Computed values

* CsPaP₂ [R3̄m, no. 166]: r²SCAN+rVV10 formation energy -1.02 eV per atom